First-principles data

Compound  Symmetry  Theory  Remark  Result  lab value
LiHgPO4  P-421m  r2SCAN+rVV10  -  heat capacity at 50 K and constant volume 28.7 J/(mol K); heat capacity at 100 K and constant volume 55.3 J/(mol K); heat capacity at 200 K and constant volume 94.5 J/(mol K); heat capacity at 298 K and constant volume 119.7 J/(mol K); heat capacity at 600 K and constant volume 154.0 J/(mol K); heat capacity at 1000 K and constant volume 165.9 J/(mol K)  -
V-Fe-Ni compound V<sub>5</sub>Fe<sub>6</sub>Ni  Immm, no. 71  r2SCAN meta-GGA  -  hull distance 100 meV per atom; cohesive energy 4.71 eV/atom; DOS at the Fermi level 0.90 per eV per atom; band-structure Sommerfeld coefficient γ<sub>band</sub> 25.4 mJ/(mol K²); density 7.22 g/cm³  -
Zr<sub>3</sub>GeO<sub>8</sub>  I-42m, no. 121  r2SCAN meta-GGA  -  phonon contribution to the entropy (T = 50 K) 8 J/(mol K); phonon contribution to the entropy (T = 100 K) 42 J/(mol K); phonon contribution to the entropy (T = 200 K) 126 J/(mol K); phonon contribution to the entropy (T = 298 K) 204 J/(mol K); phonon contribution to the entropy (T = 600 K) 379 J/(mol K); phonon contribution to the entropy (T = 1000 K) 524 J/(mol K)  -
HfZrC  C2/m  r2SCAN meta-GGA  -  hull distance 41 meV per atom; cohesive energy 7.28 eV/atom; DOS at the Fermi level 0.58 per eV per atom; band-structure Sommerfeld coefficient γ<sub>band</sub> 4.11 mJ/(mol K²); density 9.27 g/cm³; E<sub>form</sub> (SOC) -0.725 eV/atom  -
Ca<sub>3</sub>Mn<sub>2</sub>Ge<sub>3</sub>O<sub>12</sub>  I4<sub>1</sub>/a, no. 88  r2SCAN+U  -  heat capacity at 50 K and constant volume 38 J/(mol K); heat capacity at 100 K and constant volume 138 J/(mol K); heat capacity at 200 K and constant volume 292 J/(mol K); heat capacity at 298 K and constant volume 374 J/(mol K); heat capacity at 600 K and constant volume 460 J/(mol K); heat capacity at 1000 K and constant volume 484 J/(mol K)  -
Eu-Y-Pb compound EuYPb<sub>6</sub>  P4/mmm, no. 123  r2SCAN meta-GGA  -  hull distance 4 meV per atom; cohesive energy 3.33 eV/atom; DOS at the Fermi level 0.65 per eV per atom; band-structure Sommerfeld coefficient γ<sub>band</sub> 12.24 mJ/(mol K²); density 10.51 g/cm³; E<sub>form</sub> (SOC) -0.455 eV/atom  -
amorphous 28.2Ta<sub>2</sub>O<sub>5</sub>-39.7SiO<sub>2</sub>-32.1HfO<sub>2</sub> (mol%)  -  r2SCAN+rVV10  a learned potential made the glass  phonon contribution to the entropy at room temperature 2.25 k_B per atom; zero-point vibrational energy 80.2 meV per atom  -
W-Cr compound WCr  Imma, no. 74  PBEsol+DMFT  -  electronic specific-heat coefficient γ 3.350 mJ/(mol K²)  -
Ir-Ni-Cu-Ag compound IrNi<sub>6</sub>Cu<sub>2</sub>Ag<sub>3</sub>  Immm, no. 71  PBEsol+DMFT  -  electronic specific-heat coefficient γ 84.53 mJ/(mol K²)  -
ScFeSi2  Pbam  r2SCAN meta-GGA  -  hull distance 39 meV per atom; cohesive energy 5.07 eV/atom; DOS at the Fermi level 0.45 per eV per atom; band-structure Sommerfeld coefficient γ<sub>band</sub> 4.24 mJ/(mol K²); density 4.59 g/cm³  ScFeSi2 (Cmce): density 4.52 g/cm³ (X-ray density, X-ray diffraction)
Zr-Ag-Zn-In compound ZrAgZnIn  Pmmm, no. 47  r2SCAN meta-GGA  -  hull distance 90 meV per atom; cohesive energy 3.32 eV/atom; DOS at the Fermi level 0.64 per eV per atom; band-structure Sommerfeld coefficient γ<sub>band</sub> 6.04 mJ/(mol K²); density 8.25 g/cm³  -
CaCoZn3  Cmcm  r2SCAN meta-GGA  -  hull distance 82 meV per atom; cohesive energy 2.40 eV/atom; DOS at the Fermi level 0.35 per eV per atom; band-structure Sommerfeld coefficient γ<sub>band</sub> 4.15 mJ/(mol K²); density 5.78 g/cm³  -
CuCrTeO<sub>6</sub>  P4<sub>2</sub>nm, no. 102  r2SCAN meta-GGA  -  heat capacity at 50 K and constant volume 14.4 J/(mol K); heat capacity at 100 K and constant volume 56.7 J/(mol K); heat capacity at 200 K and constant volume 126.9 J/(mol K); heat capacity at 298 K and constant volume 165.6 J/(mol K); heat capacity at 600 K and constant volume 206.1 J/(mol K); heat capacity at 1000 K and constant volume 217.8 J/(mol K)  -
Ba-Rh-Cu compound Ba<sub>2</sub>RhCu  Amm2, no. 38  r2SCAN meta-GGA  -  hull distance 56 meV per atom; cohesive energy 3.50 eV/atom; DOS at the Fermi level 0.24 per eV per atom; band-structure Sommerfeld coefficient γ<sub>band</sub> 2.32 mJ/(mol K²); density 6.09 g/cm³  -
Y-Sc-Pd compound Y<sub>2</sub>Sc<sub>3</sub>Pd<sub>2</sub>  C2/m, no. 12  r2SCAN meta-GGA  -  hull distance 35 meV per atom; cohesive energy 4.60 eV/atom; DOS at the Fermi level 0.92 per eV per atom; band-structure Sommerfeld coefficient γ<sub>band</sub> 15.12 mJ/(mol K²); density 5.27 g/cm³  -
LaThSe<sub>2</sub> (lanthanum thorium selenide)  R-3m, no. 166  r2SCAN+rVV10  -  hull distance 14 meV per atom; cohesive energy 5.99 eV/atom; DOS at the Fermi level 0.66 per eV per atom; band-structure Sommerfeld coefficient γ<sub>band</sub> 6.24 mJ/(mol K²); density 8.15 g/cm³; E<sub>form</sub> (SOC) -1.989 eV/atom  -
Mg-Ni-Au compound MgNiAu<sub>6</sub>  P4/mmm, no. 123  r2SCAN meta-GGA  -  hull distance 68 meV per atom; cohesive energy 3.50 eV/atom; DOS at the Fermi level 0.36 per eV per atom; band-structure Sommerfeld coefficient γ<sub>band</sub> 6.72 mJ/(mol K²); density 15.9 g/cm³; E<sub>form</sub> (SOC) -0.157 eV/atom  -
Cr12FeRu2  I4/m  PBEsol+DMFT  -  electronic specific-heat coefficient γ 66.06 mJ/(mol K²)  -
NbAu4  I4/m  PBEsol+DMFT  -  electronic specific-heat coefficient γ 15.130 mJ/(mol K²)  -
KBa2P  R3m  r2SCAN+rVV10  -  hull distance 30 meV per atom; cohesive energy 2.99 eV/atom; DOS at the Fermi level 0.48 per eV per atom; band-structure Sommerfeld coefficient γ<sub>band</sub> 4.52 mJ/(mol K²); density 2.59 g/cm³  -
ScMgNiGa  F-43m  r2SCAN meta-GGA  -  hull distance 126 meV per atom; cohesive energy 3.69 eV/atom; DOS at the Fermi level 0.58 per eV per atom; band-structure Sommerfeld coefficient γ<sub>band</sub> 5.48 mJ/(mol K²); density 5.06 g/cm³  -
Fr<sub>3</sub>Fe<sub>2</sub>Cl<sub>9</sub> (francium iron chloride)  P6<sub>3</sub>/mmc, no. 194  r2SCAN+U+rVV10  -  heat capacity at 50 K and constant volume 151 J/(mol K); heat capacity at 100 K and constant volume 246 J/(mol K); heat capacity at 200 K and constant volume 314 J/(mol K); heat capacity at 298 K and constant volume 332 J/(mol K); heat capacity at 600 K and constant volume 344 J/(mol K); heat capacity at 1000 K and constant volume 347 J/(mol K)  -
Ru<sub>3</sub>Sb (ruthenium antimonide)  P6<sub>3</sub>/mmc, no. 194  PBEsol+DMFT  -  electronic specific-heat coefficient γ 23.216 mJ/(mol K²)  -
Sc<sub>4</sub>BiSbN  Cmcm, no. 63  r2SCAN meta-GGA  -  hull distance 64 meV per atom; cohesive energy 4.86 eV/atom; DOS at the Fermi level 0.68 per eV per atom; band-structure Sommerfeld coefficient γ<sub>band</sub> 11.20 mJ/(mol K²); density 6.05 g/cm³; E<sub>form</sub> (SOC) -1.173 eV/atom  -